Calculated properties

When MgSc2Ga2O7 in P63mc, No. 186 is calculated with r2SCAN, the formation energy from the elements is -2.95 eV per atom.
We ran HSE06 on Sr2ZnUO6 in P21/c, No. 14 (remark: or more) and found that its HSE06 conduction-band effective mass in the light-mass direction is 50 m₀ and its effective mass m* of electrons along the axis of largest mass from the HSE06 hybrid functional is 50 m₀.
We ran rev-vdW-DF2 on MnAs2Se2 in P-3m1, No. 164 (remark: doubtful) and found that its spin polarization near the Fermi level is -19.19 %.
We ran r2SCAN+U on TlNi3O6 in C2/m, No. 12 and found that its VB effective density of states at room temperature is 2.7e+20 per cm³, its energy separation to the next valence band of the same spin is 0.08 eV and its energy spacing ΔE between the α- and β-spin valence-band tops is 1.11 eV.
When YSc(BO3)2 in R-3, No. 148 (absolute temperature 600 K) is calculated with r2SCAN, the phonon frequency below which 50% of the heat is carried is 84 1/cm and the phonon frequency below which 90% of the heat is carried is 252 1/cm.
When stannite-type copper manganese tin selenide is calculated with r2SCAN, the mean atomic spin moment of manganese including its induced spin density is 5 Bohr magnetons.
When B on Ga's site next to C on N's site in wurtzite GaN in P63mc is calculated with HSE06, the net magnetic moment of the defect with charge 0 is 1 Bohr magnetons.
When SrScPO in Pmc21, No. 26 is calculated with r2SCAN, the linear pressure coefficient of Eg is -32.2 meV/GPa, the theoretical derivative of the band gap with respect to ln V is 1.74 eV, the theoretical direct band gap deformation potential ∂Eg,dir/∂ln V is 3.41 eV and the bulk modulus is 53.9 GPa.
We ran r2SCAN+rVV10 shifted to the HSE06 gap on C6H15AgF6N3P in P-1, No. 2 and found that its direct absorption edge (α = 1 μm⁻¹) is 5.60 eV, its theoretical absorption onset relative to the band gap is 0.36 eV, its direct absorption edge (α = 10 μm⁻¹) is 7.52 eV, its linear absorption coefficient (direct transitions, 589 nm) is 0.00 per μm and its maximum theoretical PV efficiency for a 0.5-micrometer-thick absorber (direct absorption only) is 0.0 %.
We ran r2SCAN+rVV10 on TiSTe in P63mc and found that its wavenumber of the lowest-lying optical phonon at the Brillouin zone centre (negative if imaginary) is 24.16 1/cm.
We ran r2SCAN shifted to the HSE06 gap on LaPrZr2O7 in Imma, No. 74 (remark: 4f levels left out) and found that its direct absorption edge (α = 1 μm⁻¹) is 5.88 eV, its theoretical absorption onset relative to the band gap is 0.47 eV, its direct absorption edge (α = 10 μm⁻¹) is 6.39 eV, its linear absorption coefficient (direct transitions, 589 nm) is 0.00 per μm and its maximum theoretical PV efficiency for a 0.5-micrometer-thick absorber (direct absorption only) is 0.0 %.
We ran r2SCAN on In3Al2AsSb4 in R3m, No. 160 (at 1.5 gigapascals) and found that its wavenumber of the lowest-lying optical phonon at the Brillouin zone centre (negative if imaginary) is 27.70 1/cm.
We ran r2SCAN on a small electron polaron in Sr2ZrO4 in Pbam, No. 55 and found that its energy gain of the trapped state over the delocalized state is 0.30 eV, its level depth from the CBM (E_CBM − E) is 1.37 eV, its strain energy of the distorted lattice is 1.07 eV and its activation energy for hopping is 0.13 eV.
When RuIrPd2 in R3m is calculated with r2SCAN, the V/N is 14.4 A^3/atom.
When La2Co12Si7 in P-6 is calculated with r2SCAN, the density of states at the Fermi level is 0.66 per eV per atom.
We ran r2SCAN+rVV10 on Au3SnBi2 in Cmcm, No. 63 and found that its hyperbolic bandwidth is 0.00 eV and its mean ε2 over 800–2500 nm (interband only, no Drude term) is 48.
When Ir5In3 in Cmmm, No. 65 is calculated with r2SCAN, the imaginary dielectric function ε2 (interband only) at 0.5 eV is 100, the imaginary dielectric function ε2 (interband only) at 0.75 eV is 62, the imaginary dielectric function ε2 (interband only) at 1 eV is 48, the imaginary dielectric function ε2 (interband only) at 1.25 eV is 43, the imaginary dielectric function ε2 (interband only) at 1.5 eV is 33 and the imaginary dielectric function ε2 (interband only) at 2 eV is 20.
When Ca2BiPtO6 in P21/c is calculated with r2SCAN, the C11 is 201 GPa, the C12 is 129 GPa, the C13 is 84.4 GPa, the C22 is 249 GPa, the C23 is 91.1 GPa and the C33 is 223 GPa.
We ran r2SCAN with HSE06 band edges on N_{O} in Zn3BeO4 in Pmn21, No. 31 (Wyckoff position 4b at (0.22, 0.68, 0.6)) and found that its zero-phonon line (ZPL) for hole capture at q = -1 is 1.84 eV, its relaxation energy E_rel (hole capture, initial charge -1) is 0.61 eV, its avg. phonon energy (h⁺ capture at q = -1) is 58 meV, its lower-bound estimate of the Huang–Rhys parameter S for hole trapping in charge state -1 is 10.6, its classical hole capture barrier from the configuration coordinate diagram (initial charge -1) is 0.61 eV and its free-to-bound emission peak (radiative hole capture, initial q = -1) is 1.22 eV.
When neutral V_{Ag} in Ag2CdSiSe4 in I-42m, No. 121 (μ_Ag at the Ag-rich limit) is calculated with r2SCAN+rVV10, the energy of formation is 0.33 eV.
When Cr2Rh5Ir in Amm2, No. 38 is calculated with r2SCAN, the bulk resistivity times mean free path along the axis where the product is largest is 13.4 ×10⁻¹⁶ Ω m².
When LiVO(CO3) in P21/c, No. 14 is calculated with r2SCAN+U, the VB effective density of states at room temperature is 1.5e+21 per cm³, the energy separation to the next valence band of the same spin is 0.00 eV and the energy spacing ΔE between the α- and β-spin valence-band tops is 1.60 eV.
When TiFeRuRh in F-43m, No. 216 is calculated with r2SCAN, the density of states at the Fermi level is 0.24 per eV per atom.
We ran r2SCAN+rVV10 on Ba2PtGa in R3m, No. 160 and found that its real permittivity ε′ at 633 nm is -6.2 and its imaginary part of the dielectric constant at a wavelength of 633 nm is 9.6.
When Cs2CrO4 in Pnma is calculated with r2SCAN (remark: without LO-TO splitting), the maximum zone-center phonon frequency (no LO-TO splitting) is 952 1/cm.
When zircon lutetium orthovanadate is calculated with PBE+U, the theoretical VBM–CBM gap is 2.96 eV. Experiment gives it a band gap of 3.8 eV (single crystal).
We ran HSE06 on InTlCl6 in R-3 and found that its theoretical VBM–CBM gap is 2.47 eV.
When Nb2NiAl3 in P63/mmc, No. 194 ((10-10)-plane biaxial strain: +2.4%, cell clamped out of plane) is calculated with HSE06, the theoretical VBM–CBM gap is 0.00 eV.
When Ca2Cu4AlGe3 in P-4m2, No. 115 is calculated with r2SCAN, the G is 45.1 GPa, the modulus of elasticity in tension is 115 GPa, the Poisson's ratio ν is 0.28, the density ρ is 5.62 g cm⁻³, the bulk modulus is 86.8 GPa and the elastic anisotropy (universal index) is 0.35.
We ran r2SCAN on Sc2AgAl2 in P4/mbm and found that its imaginary dielectric function ε2 (interband only) at 3 eV is 8.9 and its imaginary dielectric function ε2 (interband only) at 5 eV is 10.
When Sc_{Nb} in amorphous Nb28.57O71.43 is calculated with HSE06 (remark: this method missed its lab check; a learned potential made the glass), the trap level σ over sites (vertical transition -1 → -2, energies from Ev) is 0.42 eV.
When Sr3Cl2F4 in I4/mmm, No. 139 is calculated with r2SCAN, the formation energy from the elements is -3.82 eV per atom.